Simulation summary

When orthorhombic TlWSbO6 in #46 is calculated with r2SCAN, the net magnetic moment per formula unit is 0.00 μB.
We ran r2SCAN+rVV10 on tetragonal Mg2PdIn2 in #123 and found that its net magnetic moment per formula unit is 0.00 μB.
We ran r2SCAN on rhombohedral CrNb6O7 in #148 and found that its net moment per formula unit is 0.00 μB.
We ran r2SCAN on tetragonal K2Na4Hg2O5 in #139 and found that its net magnetic moment per formula unit is 0.00 μB.
We ran PBEsol on Zr3Nb2Ga3 in P63/mcm and found that its magnetic moment per formula unit is 0.00 μB.
We ran r2SCAN+rVV10 on Cd4Te3S in I-42m and found that its net moment is 0.00 μB/formula unit.
We ran r2SCAN on tetragonal URu2Si2 in #139 (remark: not the ground state) and found that its total spin moment is 0.00 μB/formula unit.
When trigonal NaCrSe2 in #164 is calculated with HSE06 (remark: another spin order may be lower), the net moment is 3.0 μB per formula unit.
We ran r2SCAN on tetragonal Pt5AlSb in #123 and found that its magnetic moment is 0.00 μB per formula unit.
We ran r2SCAN+rVV10 on tetragonal Cs2Sn2O3 in #119 and found that its magnetic moment is 0.00 μB per formula unit.
When Mg2ZrIr3 in Cmmm is calculated with PBEsol, the net moment is 0.00 μB per formula unit.
We ran r2SCAN on tetragonal CeYZn2As2O2 in #99 and found that its total magnetic moment is 1.00 μB/formula unit.
We ran r2SCAN+rVV10 on Li10AuN3 in Pmmm and found that its total spin moment is 0.00 μB per formula unit.
We ran r2SCAN on trigonal Na6VMn2F18 in #164 (remark: another spin order may be lower) and found that its net moment is 6.99 μB/formula unit.
We ran HSE06 on orthorhombic Ba4OSe3 in #59 and found that its net moment is 0.00 μB/formula unit.
We ran PBEsol on Fe8Ir in I4/mmm and found that its magnetic moment is 19.15 μB per formula unit.
We ran r2SCAN+U on monoclinic BaCoTeO5 in #15 and found that its net moment is 0.00 μB/formula unit.
When cubic PbO2 (lead(IV) oxide) in #225 is calculated with PBE, the net magnetic moment per formula unit is 0.00 μB.
We ran PBE on orthorhombic HfV3O8 in #65 (remark: another spin order may be lower) and found that its magnetic moment is 3.0 μB/formula unit.
When monoclinic CuZn4AlS6 in #5 is calculated with HSE06, the net moment is 0.00 μB/formula unit.
We ran GAM on orthorhombic Fe5Ag2Pt2Ni in #25 (remark: another spin order may be lower) and found that its total magnetic moment per formula unit is 16.52 μB.
When orthorhombic ScHf in #51 is calculated with r2SCAN, the total spin moment per formula unit is 0.00 μB.
When orthorhombic BaEuMgSb2 in #36 is calculated with r2SCAN+rVV10, the magnetic moment is 7.0 μB/formula unit.
When Al4Si3O12 in Cmcm is calculated with r2SCANh, the net magnetic moment is 0.00 μB/formula unit.